Calculated properties

Formula, Symmetry, Case, Theory, Remark, Photon energy at which absorption reaches 1 per μm [eV]
O₁₆Sn₃V₄, "C2/m, no. 12", "gap: HSE06, wavelength: 589, thickness: 500", "r²SCAN with independent particles and HSE06's gap, where absorption reaches 1 per μm", "by direct transitions alone, 0.20 eV above the indirect gap", 4.56